Computed values

We ran r²SCAN+rVV10 on Nd2B6O10(OH)4·H2O in C2/c, #15 (remark: 4f levels left out) and found that its E above hull is 0.0 meV atom⁻¹ and its crystal density is 3.68 g/cm³.
We ran r²SCAN+U on WK2Cl2F4 in C2/m, #12 and found that its E above hull is 0.0 meV atom⁻¹ and its crystal density is 3.80 g/cm³.
When AgK2AsBr6 in R-3, #148 is calculated with r²SCAN+rVV10, the E above hull is 15 meV atom⁻¹, the atomization energy per atom is 2.76 eV atom⁻¹ and the crystal density is 4.08 g/cm³.